Calculated properties

tetragonal Gd2AuSn4 in P-4m2, #115; DFT (PBEsol); unit cell volume (Z = 1) 178.5 Å³
LaCrO3 in R-3c; HSE06 hybrid DFT (remark: not the ground state); unit cell volume (hexagonal axes) 351.0 Å³; number of formula units Z 6
ZnTe in F-43m; DFT (PBE); unit cell volume 238.3 Å³; number of atoms in the cell 8
In2CO3 in P63/mcm; rSCAN; unit cell volume (Z = 2) 189.2 Å³